compound, space group, case, method, remark, result
δ-Ni3Nb, -, ε_biax = +1.6% in the (010) plane, r²SCAN, -, lowest optical phonon at the zone centre (negative if imaginary) 133.0 cm⁻¹
AlSiP3, Pnma, "S on P's site, site 4c at 0.11 0.25 0.09, in the growth that favours it most", r²SCAN with HSE06 band edges, -, formation energy with Fermi level in mid gap 0.66 eV
trigonal BaAs2O6, P-31m, -, r²SCAN, -, mean Bader charge (Ba) 1.71 e; mean Bader charge (As) 2.86 e; mean Bader charge (O) -1.24 e
rhombohedral In3Cu8Zr, R3m, -, "r²SCAN+rVV10, for the best-conducting or the mean polarisation", above a zero of ε1 at 0.34 eV that is too damped to count, energy of the lowest plasmon for the best-conducting or the mean polarisation 13.50 eV
monoclinic Ga3PAsSb, Cm, -, optPBE-vdW, -, volume 25 Å³ per atom
KNaSn2Cl6, R3, -, PET-MAD-S 1.6 (machine-learned potential), -, lowest optical phonon at the zone centre (negative if imaginary) 44.41 cm⁻¹
tetragonal Cu4Nb5Si4(100) surface, I4/m, "terminated by half a layer of Si, with Nb beneath", r²SCAN, -, tensile surface stress averaged over directions 2.5 N/m
orthorhombic PtCoMnNb, Pmmm, -, r²SCAN, -, elastic constant (C11) 238 GPa; elastic constant (C12) 149 GPa; elastic constant (C13) 143 GPa; elastic constant (C22) 335 GPa; elastic constant (C23) 149 GPa; elastic constant (C33) 281 GPa
Ra2NpO2(PO4)2, C2/m, -, r²SCAN+U, -, other spins edge below the valence band top 0.03 eV; other spins edge above the conduction band bottom 0.42 eV
tetragonal Y5GeTe4(001) surface, I4/m, 6.0 Å slab, r²SCAN+rVV10, -, work function 3.3 eV
tetragonal TaMnCu6S8, P-4m2, -, r²SCAN, -, largest spin moment within a sphere 2.27 μB
Si(100) with a Sc3Si5 overlayer, -, -, r²SCAN, -, interface energy 0.934 J/m²